Formula	Space group	Functional	Result
U2BC2	Cmcm	r2SCAN	largest atom-resolved magnetic moment 1.40 Bohr magnetons; net magnetization 0.00 T; absolute DOS spin polarization at EF 0.0 %
PaUO5	Pmma	r²SCAN+rVV10	largest atom-resolved magnetic moment 0.88 Bohr magnetons; net magnetization 0.00 T; energy gain of the FM state over the most stable alternative spin configuration -8 meV per magnetic atom